Formula  System  Method  Remark  Result
melt-quenched amorphous Al50N50  interstitial Al (Al_i)  hybrid DFT (HSE06)  this method failed its lab check in oxides; a learned potential made the glass; the carrier often lies away from the defect  σ of ε(+3/+1) − E_VBM over sites 0.67 eV
melt-quenched amorphous Al42.86N14.29O42.86  interstitial Al (Al_i)  hybrid DFT (HSE06)  this method failed its lab check in oxides; a learned potential made the glass  σ of ε(+3/+2) − E_VBM over sites 1.15 eV; σ of ε(+2/+1) − E_VBM over sites 0.92 eV; σ of ε(+3/+1) − E_VBM over sites 0.98 eV
melt-quenched amorphous Al40O60  Cl substitutional on O (Cl_O)  hybrid DFT (HSE06)  this method failed its lab check; a learned potential made the glass; the carrier often lies away from the defect  σ of ε(+1/0) − E_VBM over sites 0.17 eV; σ of ε(0/-1) − E_VBM over sites 0.18 eV; σ of ε(+1/-1) − E_VBM over sites 0.10 eV
melt-quenched amorphous Al28.57Mg14.29O57.14  interstitial B (B_i)  hybrid DFT (HSE06)  this method failed its lab check; a learned potential made the glass  σ of ε(+3/+2) − E_VBM over sites 0.46 eV; σ of ε(+2/+1) − E_VBM over sites 0.29 eV; σ of ε(+3/+1) − E_VBM over sites 0.32 eV
melt-quenched amorphous N40O20Si40  interstitial Ni (Ni_i)  hybrid DFT (HSE06)  this method failed its lab check in oxides; a learned potential made the glass  σ of ε(+2/+1) − E_VBM over sites 0.26 eV; σ of ε(+1/0) − E_VBM over sites 0.51 eV
amorphous HfSiO4  Fe on Hf's site  hybrid DFT (HSE06)  this method failed its lab check; a learned potential made the glass  σ of ε(+1/0) − E_VBM over sites 0.43 eV; σ of ε(0/-1) − E_VBM over sites 0.32 eV; σ of ε(-1/-2) − E_VBM over sites 0.45 eV; σ of ε(-2/-3) − E_VBM over sites 0.50 eV; σ of ε(+1/-1) − E_VBM over sites 0.31 eV